r2SCAN gives W3Mn20C6 (R-3m, #166) (remark: the magnetic order is undecided) a net magnetic moment of 0.00 μB per formula unit.

r2SCAN predicts that VMn2Al (Fm-3m, #225) (remark: doubtful) has a net moment of 4.17 μB/formula unit.